| Crystal | Space group | System | Method | Remark | Result | observed |
|---|---|---|---|---|---|---|
| cubic GaCuScY | F4̄3m, no. 216 | - | r²SCAN | - | reflectance (450 nm) 43 %; reflectance (550 nm) 45 %; reflectance (633 nm) 51 %; reflectance (650 nm) 52 % | - |
| Sr3Pd4Sn2 | C2/m | - | r²SCAN | - | absorption of a small sphere in water (400 to 700 nm) 32 μm²/μm³; absorption of a small sphere in water (700 to 1350 nm) 4.9 μm²/μm³ | - |
| monoclinic ZrScCa₂Sb₄ | P2/m, no. 10 | - | r2SCAN+rVV10 | - | volume 28.1 Å³/atom | - |
| monoclinic Pt₆NiMo | C2/m, no. 12 | - | r²SCAN | - | energy of formation -0.21 eV/atom | - |
| rhombohedral ZnCaLi₂F₆ | R3, no. 146 | - | r²SCAN | - | electron density of states mass 0.63 m_e; effective density of conduction states at 300 K 1.3e+19 per cm³; distance to the next conduction band 2.89 eV; hole mass 17 m_e; hole density of states mass 21 m_e; effective density of valence states at 300 K 2.4e+21 per cm³ | - |
| Tl2AgInF6 | Fm-3m | - | HSE06 | - | theoretical least direct gap 3.88 eV; theoretical band gap with spin-orbit coupling 3.66 eV; theoretical least direct gap with spin-orbit coupling 3.66 eV | - |
| hexagonal BaAlBO₃F₂ | P6̄2c, no. 190 | Va_{Al} center | r2SCAN with HSE06 band edges | - | zero phonon line (electron capture at charge -2) 4.89 eV; relaxation energy (electron capture at charge -2) 1.33 eV; mean phonon energy (electron capture at charge -2) 86 meV; emission peak if radiative (electron capture at charge -2) 3.56 eV; emission width at 300 K (electron capture at charge -2) 0.83 eV | - |
| trigonal W₂V₄Nb₃ | P3̄m1, no. 164 | - | r²SCAN | - | theoretical band gap with spin-orbit coupling 0.00 eV | - |
| Fr3KH4 | Cmmm | - | HSE06 | - | theoretical band gap 2.60 eV | - |
| orthorhombic SnSi₃ | Pmmn, no. 59 | uniaxial [010] strain of -3% | r²SCAN | - | lattice constant a 4.036 Å; lattice constant b 7.839 Å; lattice constant c 5.806 Å; density 3.669 g/cm³; mean distance to the nearest neighbour 2.383 Å; shortest distance from Sn to its first shell of neighbours 2.558 Å | - |
| wurtzite AlP | P63mc | - | r²SCAN | signs depend on the cell's orientation | piezoelectric strain coefficient (d15) -1.4 pC/N; piezoelectric strain coefficient (d31) -0.4 pC/N; piezoelectric strain coefficient (d33) 0.7 pC/N | - |
| Ba2CuP2 | C2/m | - | r2SCAN+rVV10 | - | mean Bader basin volume (Ba) 26.9 Å³; mean Bader basin volume (Cu) 16.9 Å³; mean Bader basin volume (P) 28.7 Å³ | - |
| triclinic SnAuBO₄ | P1, no. 1 | - | r2SCAN+rVV10 | - | net moment 0.00 μB/atom | - |
| monoclinic FeGeVO₅ | C2/c, no. 15 | - | r2SCAN+U | - | volume 11.9 Å³/atom | - |
| Ho3Os4Si13 | Pm-3n | - | r²SCAN | - | electrons per atom (filled shells, Ho 5d) 2.1; band centre from the Fermi level (filled shells, Ho 5d) -3.20 eV; electrons per atom (filled shells, Os 5d) 7.3; band centre from the Fermi level (filled shells, Os 5d) -3.21 eV; electrons per atom (filled shells, Si 3p) 2.7; band centre from the Fermi level (filled shells, Si 3p) -4.00 eV | - |
| orthorhombic AgPt₂Mg₃ | Cmmm, no. 65 | - | r²SCAN | - | reflectance (450 nm) 67 %; reflectance (550 nm) 68 %; reflectance (633 nm) 71 %; reflectance (650 nm) 71 % | - |
| tetragonal Co₄Mn₃Ge | I4/mmm, no. 139 | - | r²SCAN | - | nearest neighbours (Mn–Co) 2.45 Å; nearest neighbours (Co–Ge) 2.47 Å | - |
| B1 ScAs | - | (0 0 1)-oriented surface, film 10.8 angstroms in thickness | HSE06 | - | work function 4.22 eV | - |
| C13H8N4O | P-1 | - | r2SCAN+rVV10 | - | theoretical least direct gap 3.41 eV | - |
| orthorhombic Al₃CoY | Pnma, no. 62 | - | r²SCAN | - | resistivity times mean free path along worst axis 48.0 ×10⁻¹⁶ Ω m² | - |
| orthorhombic IrScB₄ | Pbam, no. 55 | - | r²SCAN | - | elastic constant (C44) 94.0 GPa; elastic constant (C55) 106 GPa; elastic constant (C66) 204 GPa | - |
| Al2GeSe | I-42d | Se on Al's site | r2SCAN with HSE06 band edges | further charges may be stable | emission width at 300 K (electron capture at charge 0) 0.24 eV | - |
| BaSiO3 | P212121 | - | r2SCAN shifted to the HSE06 gap | - | refractive index at 589 nm (along a) 1.68; refractive index at 589 nm (along b) 1.68; refractive index at 589 nm (along c) 1.69 | refractive index 1.67 |
| monoclinic Ru₅Ag₃Te₁₀ | P2₁/c, no. 14 | - | r2SCAN+rVV10 | - | bulk modulus 104 GPa | - |